First-principles data

* Pt7Zn (space group Fm-3m): r2SCAN Vzz(Zn) 0.00 ×10²¹ V/m²
* Zr4GaC2Sb (space group P-6m2): r2SCAN Vzz(Sb) -24.4 ×10²¹ V/m², asymmetry parameter η of the Sb EFG tensor 0.00, Sb NQCC (absolute value) 320 MHz, highest-frequency Sb NQR line 96.1 MHz